compound & symmetry & method & remark & result \\
\hline
Sc4Y2AlGaN8 & Fmmm & PET-OMAD-S (machine-learned potential) & - & unit cell volume 731.2 Å³; number of atoms in the cell 64 \\
H$_{2}$O (water) & P4$_{2}$nm, #102 & PBE+D3(BJ) & - & unit cell volume (6 atoms) 37.92 Å³ \\
Ag$_{3}$ScP$_{2}$O$_{8}$ & C2/m, #12 & DFT-HSE06 & - & unit-cell volume 357.0 Å³; number of formula units Z 2 \\
CrHfZr$_{4}$N$_{6}$ & C2/m, #12 & DFT-PBEsol & - & volume of the unit cell (Z = 2) 300.5 Å³ \\
AlAgTaTi & Pmmm, #47 & DFT-r2SCAN & - & volume of the unit cell 66.40 Å³; number of atoms in the cell 4 \\
K3Sb & P63/mmc & DFT (LDA) & - & cell volume V 310.3 Å³; number of atoms in the cell 8; volume per atom 38.79 Å³ \\
RbIBr$_{2}$ (rubidium dibromoiodide) & R-3m, #166 & DFT-r2SCAN & - & conventional cell volume (hexagonal axes) 459.3 Å³; number of atoms in the cell 12 \\
PtBe$_{5}$ & F-43m, #216 & BLYP & - & unit-cell volume (24 atoms) 218.0 Å³; volume per atom 9.082 Å³ \\
AuAgCaGeS$_{2}$Se$_{2}$ & C2, #5 & DFT-HSE06 & - & conventional cell volume (16 atoms) 412.0 Å³ \\
Ti$_{2}$Se & P6$_{3}$/mmc, #194 & DFT-PBEsol & - & unit-cell volume 101.7 Å³; number of atoms in the cell 6 \\
Sr2GeO4 & Ama2 & r2SCAN+D3(BJ) & - & unit cell volume (28 atoms) 428.5 Å³ \\
Bi$_{4}$K$_{3}$As$_{3}$ & P-3, #147 & DFT-PBE & - & cell volume 876.2 Å³; number of formula units Z 2; volume per atom 43.81 Å³ \\
MgCa$_{2}$AsP & Cmc2$_{1}$, #36 & DFT-r2SCAN & - & volume of the conventional unit cell 490.0 Å³; number of formula units Z 4; volume per atom 24.50 Å³ \\
BiAgK$_{2}$Rb$_{3}$Sb & R3m, #160 & PET-OMAD-S+D3(BJ) (machine-learned potential) & - & unit cell volume (hexagonal axes) 859.1 Å³; number of atoms in the cell 24 \\
TlIH$_{6}$ & R-3m, #166 & mBEEF & - & conventional cell volume (hexagonal axes, Z = 3) 307.8 Å³ \\
Zn$_{6}$MnMg & Amm2, #38 & PET-OMat-S (machine-learned potential) & doubtful: it relaxed to a cell whose proportions differ from the given one's by over 8% & unit cell volume (16 atoms) 243.5 Å³; volume per atom 15.22 Å³ \\